DFT results

Ni₂TaGa (Fm-3m) / r²SCAN / number of electrons in occupied 3d states per Ni atom 8.8 / centre of gravity of the occupied Ni 3d states with respect to the Fermi energy -2.39 eV / number of electrons in occupied 5d states per Ta atom 4.1 / centre of gravity of the occupied Ta 5d states with respect to the Fermi energy -3.31 eV / number of electrons in occupied 4s states per Ga atom 1.1 / centre of gravity of the occupied Ga 4s states with respect to the Fermi energy -8.07 eV
Ag4Br2Cl2F (C2/m) / HSE06 / computed band gap E_g 0.0 eV
Cu₂NiF₈ (P2₁/c) / r²SCAN+U / energy above hull (E_hull) 95 meV atom⁻¹ / density ρ 4.36 g/cm^3
PbNbO₃ (Pm-3m), keeping the PbTiO₃ lattice / LDA / electronic density of states near the Fermi level (within about 0.2 eV) 0.351 states/eV per atom
TaTiGe (I4/mmm) / SevenNet-l3i5 (machine-learned potential) / lowest zone-centre optic mode frequency (negative when imaginary) 87.67 cm-1
YScInAl (P4mm) / SevenNet-0 (machine-learned potential) / lowest zone-centre optic mode frequency (negative when imaginary) 80.01 cm-1
Ba₄HfIr₃O₁₂ (R-3m) / r²SCAN / net spin magnetic moment including spin–orbit interaction 0.81 μB per formula unit
Ag2Au (Cmcm) / r²SCAN / Drude plasma frequency 7.93 eV / r.m.s. Fermi speed 12.7 ×10⁵ m/s / product of resistivity and mean free path 10.2 ×10⁻¹⁶ Ω m² / minimum plasma frequency 7.87 eV / ω_p,max 8.03 eV / figure of merit ρλ along the optimal transport axis 10.0 ×10⁻¹⁶ Ω m²
NiZnTe (F-43m) / PBEsol / elastic tensor component C44 37.79 GPa / ħω_p (directional average) 3.695 eV / direction-averaged resistivity scaling figure of merit (ρ_0λ) 20.37 10⁻¹⁶ Ω m² / Poisson's ratio (Hill) 0.352 / polycrystalline longitudinal elastic wave velocity v_l 4.317 km s⁻¹ / isotropic aggregate V_S 2.062 km s⁻¹
In₂SnSe (I-42d) / HSE06+D3 / computed band gap E_g 0.3 eV
RbLiCuBr4 (P-1) / r²SCAN+U+rVV10 / electric field gradient (EFG) V_zz at rubidium nuclei 1.85 ×10²¹ V/m² / Rb quadrupolar asymmetry parameter η_Q 0.27 / Rb quadrupolar coupling magnitude 5.98 MHz / Rb NQR frequency ν_NQR (highest line) 3.03 MHz / electric field gradient (EFG) V_zz at lithium nuclei -0.081 ×10²¹ V/m² / Li quadrupolar asymmetry parameter η_Q 0.64
rubidium tetraperoxoniobate (I-42m), electrons as charge carriers / HSE06 + spin-orbit coupling / peak relaxation-time-normalized power factor at 300 K 5.0 ×10¹⁰ W/(m K² s) / peak relaxation-time-normalized power factor at 600 K 7.7 ×10¹⁰ W/(m K² s) / peak relaxation-time-normalized power factor at 900 K 7.2 ×10¹⁰ W/(m K² s)